Calculations on orthorhombic CaNi2Ga2 (space group #69) with PBEsol+DMFT yield a γ of 7.985 mJ/(mol K²).
With DFT (r2SCAN), we obtain for orthorhombic CaCoNp2N4 (space group #63) an energy above the convex hull of 116 meV/atom, a cohesive energy of 5.50 eV/atom, a DOS(EF) of 0.41 per eV per atom, a Sommerfeld parameter γ from the bare DOS at EF of 7.68 mJ/(mol K²), a mass density of 9.27 g/cm³ and a SOC-corrected formation energy of -1.189 eV/atom.
Calculations on orthorhombic ScMn2SiC (space group #63) with DFT (r2SCAN) yield an energy above the convex hull of 28 meV/atom, a cohesive energy of 5.00 eV/atom, a DOS(EF) of 0.41 per eV per atom, a Sommerfeld parameter γ from the bare DOS at EF of 4.80 mJ/(mol K²) and a mass density of 5.07 g/cm³.
With DFT (r2SCAN), we obtain for hexagonal AlHf4N2S (space group #187) an energy above the convex hull of 104 meV/atom, a cohesive energy of 6.60 eV/atom, a DOS(EF) of 0.31 per eV per atom, a Sommerfeld parameter γ from the bare DOS at EF of 5.84 mJ/(mol K²), a mass density of 11.09 g/cm³ and a SOC-corrected formation energy of -1.399 eV/atom.